Calculations on monoclinic Ba2SnF8 [C2/m, No. 12] with MS1 (remark: doubtful) yield a hole eff. mass (directional harmonic avg.) of 2.859 m_e.